DFT results

Compound; Symmetry; Method; Result
La2Al2Sn; Cmcm; r2SCAN meta-GGA; "cell volume V 562.8 Å³; number of atoms in the cell 20"
LuAgSSe; C2/m, #12; GGA-PBEsol; unit-cell volume (16 atoms) 366.7 Å³
PbGe₄Se₃Te₂; R3m, #160; GGA-PBEsol; "cell volume (hexagonal axes) 743.9 Å³; number of atoms in the cell 30"
Bi₃In₃S₈; R3̄m, #166; r²SCAN+rVV10; volume of the conventional unit cell (hexagonal axes, 42 atoms) 1112 Å³
LiAg₁₄In; Amm2, #38; r2SCAN meta-GGA; "conventional cell volume 557.1 Å³; number of formula units Z 2"
MoRh6Ga; P4/mmm; HSE06 hybrid DFT; unit cell volume (Z = 1) 109.4 Å³
HfZrTiS₆; R3, #146; PBE+D3(BJ); "unit-cell volume (hexagonal axes, Z = 3) 552.7 Å³; volume per atom 20.47 Å³"
(NSF₃)₁₅(PSF₃); Cm, #8; HSE06+D3; "volume of the conventional unit cell 2571 Å³; number of atoms in the cell 160"
Ca₃Au₃Zn; C2/m, #12; r2SCAN meta-GGA; "cell volume V 666.4 Å³; number of atoms in the cell 28"
C₇H₁₈N₂O₆; P2₁, #4; r²SCAN+rVV10; unit-cell volume (66 atoms) 539.9 Å³
CeCuOS; P4/nmm, #129; HSE06 hybrid DFT; "unit cell volume (8 atoms) 132.9 Å³; volume per atom 16.62 Å³"
HfTaW; Imma; GGA-PBE; "volume of the conventional unit cell 230.3 Å³; number of formula units Z 4"
Hf₂WPd; Cmmm, #65; SOGGA; "volume of the conventional unit cell (Z = 2) 140.6 Å³; volume per atom 17.58 Å³"
Ti₃WAl₂; P3̄m1, #164; GGA-PBEsol; "volume of the unit cell (Z = 1) 93.83 Å³; volume per atom 15.64 Å³"
MoRh₇; Fm3̄m, #225; r2SCAN meta-GGA; "cell volume (Z = 4) 444.5 Å³; volume per atom 13.89 Å³"
Cs2CrCl6; Fm-3m; r²SCAN+rVV10; "volume of the unit cell 1026 Å³; number of formula units Z 4"
Ag₄Zn₂Al; Cmmm, #65; GGA-PBEsol; "cell volume 231.5 Å³; number of atoms in the cell 14"
Zn₄Si₈O₁₇(BO₃)₂; C2, #5; r2SCAN meta-GGA; "cell volume 1061 Å³; number of formula units Z 2; volume per atom 14.34 Å³"
Ga₃Al₃N₄P₂; Cm, #8; GGA-PBEsol; "cell volume V 322.9 Å³; number of formula units Z 2"
C18H10Cl2O2Se2; P-1; r²SCAN+D3(BJ); cell volume (Z = 1) 384.2 Å³
Ruddlesden-Popper Ba₃Zr₂S₇; P4₂/mnm, #136; PBE0; "unit cell volume 1282 Å³; number of formula units Z 4; volume per atom 26.70 Å³"
C₄H₁₁NBr₂; Pnma, #62; r²SCAN+rVV10; volume of the unit cell (Z = 4) 754.6 Å³
RhNiAgIn3; Amm2; r2SCAN meta-GGA; "cell volume 205.1 Å³; number of formula units Z 2"
K₅Cl₃Br₂; C2/m, #12; r2SCAN meta-GGA; "cell volume V 660.6 Å³; number of formula units Z 2"